Computed values

Hf6CuC4 in Cmcm | r2SCAN | plasma frequency ωp 2.43 eV | √⟨v_F²⟩ 3.21 ×10⁵ m/s | λ × ρ0 29.1 ×10⁻¹⁶ Ω m² | lowest free-carrier plasma energy 1.84 eV | ħω_p (max) 3.12 eV | resistivity–mean free path product along the best axis 19.3 ×10⁻¹⁶ Ω m²
CeMgNi4 in F-43m | r2SCAN | plasma frequency ωp 1.31 eV | √⟨v_F²⟩ 1.96 ×10⁵ m/s | λ × ρ0 59.0 ×10⁻¹⁶ Ω m²
CaMg2Ag2 in I4/mmm | r2SCAN | plasma frequency ωp 6.24 eV | √⟨v_F²⟩ 8.80 ×10⁵ m/s | λ × ρ0 11.7 ×10⁻¹⁶ Ω m² | lowest free-carrier plasma energy 6.07 eV | ħω_p (max) 6.32 eV | resistivity–mean free path product along the best axis 11.4 ×10⁻¹⁶ Ω m²
HfRhAl in Pnma | r2SCAN | plasma frequency ωp 3.60 eV | √⟨v_F²⟩ 4.23 ×10⁵ m/s | λ × ρ0 17.2 ×10⁻¹⁶ Ω m² | lowest free-carrier plasma energy 2.80 eV | ħω_p (max) 4.02 eV | resistivity–mean free path product along the best axis 14.1 ×10⁻¹⁶ Ω m²
ZrTe4 in P4/mcc | r²SCAN+rVV10 | plasma frequency ωp 1.95 eV | √⟨v_F²⟩ 4.26 ×10⁵ m/s | λ × ρ0 59.2 ×10⁻¹⁶ Ω m² | lowest free-carrier plasma energy 1.88 eV | ħω_p (max) 2.08 eV | resistivity–mean free path product along the best axis 46.5 ×10⁻¹⁶ Ω m²
ordered Ba1.5Sr0.5AmIrO6 in P-4 | r2SCAN | plasma frequency ωp 1.18 eV | √⟨v_F²⟩ 1.76 ×10⁵ m/s | λ × ρ0 65.0 ×10⁻¹⁶ Ω m² | lowest free-carrier plasma energy 1.11 eV | ħω_p (max) 1.31 eV | resistivity–mean free path product along the best axis 50.9 ×10⁻¹⁶ Ω m²
Ni8ZnGe2 in C2/m | r2SCAN | plasma frequency ωp 3.82 eV | √⟨v_F²⟩ 3.12 ×10⁵ m/s | λ × ρ0 11.5 ×10⁻¹⁶ Ω m² | lowest free-carrier plasma energy 3.60 eV | ħω_p (max) 4.10 eV | resistivity–mean free path product along the best axis 10.5 ×10⁻¹⁶ Ω m²
NbPd2 in Immm | r2SCAN | plasma frequency ωp 5.99 eV | √⟨v_F²⟩ 6.08 ×10⁵ m/s | λ × ρ0 8.52 ×10⁻¹⁶ Ω m² | lowest free-carrier plasma energy 4.47 eV | ħω_p (max) 7.07 eV | resistivity–mean free path product along the best axis 6.11 ×10⁻¹⁶ Ω m²
Y8Ga3Te4Se in R-3m | r²SCAN+rVV10 | plasma frequency ωp 1.92 eV | √⟨v_F²⟩ 2.93 ×10⁵ m/s | λ × ρ0 42.4 ×10⁻¹⁶ Ω m² | lowest free-carrier plasma energy 1.66 eV | ħω_p (max) 2.03 eV | resistivity–mean free path product along the best axis 36.5 ×10⁻¹⁶ Ω m²
LiTlTeSe3 in Cmcm | r²SCAN+rVV10 | plasma frequency ωp 2.28 eV | √⟨v_F²⟩ 6.04 ×10⁵ m/s | λ × ρ0 69.7 ×10⁻¹⁶ Ω m² | lowest free-carrier plasma energy 0.97 eV | ħω_p (max) 3.55 eV | resistivity–mean free path product along the best axis 36.9 ×10⁻¹⁶ Ω m²
Ti6CO2 in Pnnm | r2SCAN | plasma frequency ωp 2.16 eV | √⟨v_F²⟩ 1.81 ×10⁵ m/s | λ × ρ0 20.9 ×10⁻¹⁶ Ω m² | lowest free-carrier plasma energy 1.76 eV | ħω_p (max) 2.42 eV | resistivity–mean free path product along the best axis 16.4 ×10⁻¹⁶ Ω m²
V6RhGe in Pm-3 | r2SCAN | plasma frequency ωp 2.92 eV | √⟨v_F²⟩ 1.95 ×10⁵ m/s | λ × ρ0 12.7 ×10⁻¹⁶ Ω m²
Ca6RhCu2 in P21/c | r2SCAN | plasma frequency ωp 2.44 eV | √⟨v_F²⟩ 3.44 ×10⁵ m/s | λ × ρ0 31.0 ×10⁻¹⁶ Ω m² | lowest free-carrier plasma energy 1.93 eV | ħω_p (max) 2.70 eV | resistivity–mean free path product along the best axis 26.6 ×10⁻¹⁶ Ω m²
Sr2MnNi3As4 in P-4m2 | r2SCAN | plasma frequency ωp 3.19 eV | √⟨v_F²⟩ 4.65 ×10⁵ m/s | λ × ρ0 24.8 ×10⁻¹⁶ Ω m² | lowest free-carrier plasma energy 2.16 eV | ħω_p (max) 3.59 eV | resistivity–mean free path product along the best axis 19.7 ×10⁻¹⁶ Ω m²
Bi2Cu2InO4Se2 in I4/mmm | r²SCAN+rVV10 | plasma frequency ωp 1.84 eV | √⟨v_F²⟩ 3.36 ×10⁵ m/s | λ × ρ0 50.0 ×10⁻¹⁶ Ω m² | lowest free-carrier plasma energy 0.30 eV | ħω_p (max) 2.24 eV | resistivity–mean free path product along the best axis 33.7 ×10⁻¹⁶ Ω m²
AuGeTe4 in C2/m | r²SCAN+rVV10 | plasma frequency ωp 6.61 eV | √⟨v_F²⟩ 9.49 ×10⁵ m/s | λ × ρ0 11.2 ×10⁻¹⁶ Ω m² | lowest free-carrier plasma energy 4.74 eV | ħω_p (max) 7.58 eV | resistivity–mean free path product along the best axis 8.94 ×10⁻¹⁶ Ω m²
Pd2SnTe in P-6m2 | r2SCAN | plasma frequency ωp 4.93 eV | √⟨v_F²⟩ 7.58 ×10⁵ m/s | λ × ρ0 16.3 ×10⁻¹⁶ Ω m² | lowest free-carrier plasma energy 4.48 eV | ħω_p (max) 5.14 eV | resistivity–mean free path product along the best axis 15.2 ×10⁻¹⁶ Ω m²
Ca3Mg in P63/mmc | r2SCAN | plasma frequency ωp 3.36 eV | √⟨v_F²⟩ 3.73 ×10⁵ m/s | λ × ρ0 17.7 ×10⁻¹⁶ Ω m² | lowest free-carrier plasma energy 3.01 eV | ħω_p (max) 3.52 eV | resistivity–mean free path product along the best axis 16.5 ×10⁻¹⁶ Ω m²
BaSr6Ca2 in C2/m | r2SCAN | plasma frequency ωp 1.98 eV | √⟨v_F²⟩ 3.22 ×10⁵ m/s | λ × ρ0 45.2 ×10⁻¹⁶ Ω m² | lowest free-carrier plasma energy 1.76 eV | ħω_p (max) 2.33 eV | resistivity–mean free path product along the best axis 33.6 ×10⁻¹⁶ Ω m²
Y3Zn2Al3 in Cmcm | r2SCAN | plasma frequency ωp 2.58 eV | √⟨v_F²⟩ 3.53 ×10⁵ m/s | λ × ρ0 27.9 ×10⁻¹⁶ Ω m² | lowest free-carrier plasma energy 2.20 eV | ħω_p (max) 2.84 eV | resistivity–mean free path product along the best axis 23.8 ×10⁻¹⁶ Ω m²
ScTi2AlN in P4/mmm | r2SCAN | plasma frequency ωp 3.52 eV | √⟨v_F²⟩ 2.98 ×10⁵ m/s | λ × ρ0 12.7 ×10⁻¹⁶ Ω m² | lowest free-carrier plasma energy 3.33 eV | ħω_p (max) 3.88 eV | resistivity–mean free path product along the best axis 11.4 ×10⁻¹⁶ Ω m²
MoPd12Ga3 in P4/mmm | r2SCAN | plasma frequency ωp 2.93 eV | √⟨v_F²⟩ 2.90 ×10⁵ m/s | λ × ρ0 18.6 ×10⁻¹⁶ Ω m² | lowest free-carrier plasma energy 1.89 eV | ħω_p (max) 3.33 eV | resistivity–mean free path product along the best axis 15.1 ×10⁻¹⁶ Ω m²
TaW8Mo3 in C2/m | r2SCAN | plasma frequency ωp 6.57 eV | √⟨v_F²⟩ 8.30 ×10⁵ m/s | λ × ρ0 9.99 ×10⁻¹⁶ Ω m² | lowest free-carrier plasma energy 6.47 eV | ħω_p (max) 6.72 eV | resistivity–mean free path product along the best axis 9.43 ×10⁻¹⁶ Ω m²
MgHfNi2 in Fm-3m | r2SCAN | plasma frequency ωp 5.86 eV | √⟨v_F²⟩ 5.46 ×10⁵ m/s | λ × ρ0 8.05 ×10⁻¹⁶ Ω m²
ordered Hf1.5Zr2.5N in Ibam | r2SCAN | plasma frequency ωp 3.19 eV | √⟨v_F²⟩ 2.97 ×10⁵ m/s | λ × ρ0 15.2 ×10⁻¹⁶ Ω m² | lowest free-carrier plasma energy 2.30 eV | ħω_p (max) 4.07 eV | resistivity–mean free path product along the best axis 9.75 ×10⁻¹⁶ Ω m²
Y3Ni2Al7 in R-3m | r2SCAN | plasma frequency ωp 4.14 eV | √⟨v_F²⟩ 5.18 ×10⁵ m/s | λ × ρ0 15.5 ×10⁻¹⁶ Ω m² | lowest free-carrier plasma energy 3.29 eV | ħω_p (max) 4.50 eV | resistivity–mean free path product along the best axis 13.0 ×10⁻¹⁶ Ω m²
Hf3CrPt12 in P4/mmm | r2SCAN | plasma frequency ωp 3.10 eV | √⟨v_F²⟩ 3.32 ×10⁵ m/s | λ × ρ0 20.7 ×10⁻¹⁶ Ω m² | lowest free-carrier plasma energy 2.47 eV | ħω_p (max) 3.37 eV | resistivity–mean free path product along the best axis 17.2 ×10⁻¹⁶ Ω m²
RhTi2Se4 in C2/m | r2SCAN | plasma frequency ωp 2.69 eV | √⟨v_F²⟩ 3.17 ×10⁵ m/s | λ × ρ0 23.3 ×10⁻¹⁶ Ω m² | lowest free-carrier plasma energy 2.38 eV | ħω_p (max) 3.08 eV | resistivity–mean free path product along the best axis 18.8 ×10⁻¹⁶ Ω m²
La4BiAsTe2 in P2/m | r²SCAN+rVV10 | plasma frequency ωp 3.32 eV | √⟨v_F²⟩ 5.51 ×10⁵ m/s | λ × ρ0 25.6 ×10⁻¹⁶ Ω m² | lowest free-carrier plasma energy 3.18 eV | ħω_p (max) 3.42 eV | resistivity–mean free path product along the best axis 24.4 ×10⁻¹⁶ Ω m²
ordered ScGe0.5Si0.5 in P21/m | r2SCAN | plasma frequency ωp 3.82 eV | √⟨v_F²⟩ 4.74 ×10⁵ m/s | λ × ρ0 16.4 ×10⁻¹⁶ Ω m² | lowest free-carrier plasma energy 2.04 eV | ħω_p (max) 5.69 eV | resistivity–mean free path product along the best axis 7.39 ×10⁻¹⁶ Ω m²
Y3RuSn3 in C2/m | r2SCAN | plasma frequency ωp 2.44 eV | √⟨v_F²⟩ 3.07 ×10⁵ m/s | λ × ρ0 28.0 ×10⁻¹⁶ Ω m² | lowest free-carrier plasma energy 1.76 eV | ħω_p (max) 2.89 eV | resistivity–mean free path product along the best axis 21.9 ×10⁻¹⁶ Ω m²
La2PdPt3Si4 in P-4m2 | r2SCAN | plasma frequency ωp 4.36 eV | √⟨v_F²⟩ 5.17 ×10⁵ m/s | λ × ρ0 14.2 ×10⁻¹⁶ Ω m² | lowest free-carrier plasma energy 2.36 eV | ħω_p (max) 5.08 eV | resistivity–mean free path product along the best axis 10.7 ×10⁻¹⁶ Ω m²